{"compound": "Tm(HCO2)3", "space_group": "R3m", "method": "r²SCAN", "static dielectric constant κ": 7}
{"compound": "RhCaSe3", "space_group": "Cmcm", "system": "biaxial ε∥ = +2%, (001) plane", "method": "GGA-PBEsol", "volume [Å3/atom]": 21}
{"compound": "Cr2Ag2O7", "space_group": "C2/m", "method": "r²SCAN", "electron DOS mass mde [m0]": 4.6, "effective density of states at the conduction band edge at room temperature [per cm³]": 2.5e+20, "spacing of the two lowest CBs [eV]": 0.16, "mh [m0]": 1.9, "hole density-of-states effective mass [m0]": 5.7, "effective DOS Nv (T = 300 K) [per cm³]": 3.4e+20}
{"compound": "WSi", "space_group": "P4/nmm", "method": "r²SCAN", "elastic constant C11 [GPa]": 408, "elastic constant C12 [GPa]": 175, "elastic constant C13 [GPa]": 168, "elastic constant C33 [GPa]": 479, "elastic constant C44 [GPa]": 225, "elastic constant C66 [GPa]": 236}
{"compound": "IrMgGe", "space_group": "Pnma", "method": "r²SCAN", "average Bader charge of Mg [e]": 1.64, "average Bader charge of Ir [e]": -1.55, "average Bader charge of Ge [e]": -0.08}
{"compound": "Au2SrO4", "space_group": "I41/a", "system": "F_O", "method": "r2SCAN with HSE06 band edges", "remark": "further charges may be stable", "unpaired-electron count n_unp at a net charge of +1": 0.00, "unpaired-electron count n_unp at a net charge of 0": 1, "unpaired-electron count n_unp at a net charge of -1": 0.00}
{"compound": "Ag2SrSe2", "space_group": "P-3m1", "method": "DD-RSH-CAM with spin-orbit coupling", "calculated band gap Eg [eV]": 1.8}
{"compound": "Hf3Si", "space_group": "Pm-3m", "method": "r²SCAN", "optical reflectivity R at 450 nm [%]": 51, "optical reflectivity R at 550 nm [%]": 63, "optical reflectivity R at 633 nm [%]": 60, "optical reflectivity R at 650 nm [%]": 60}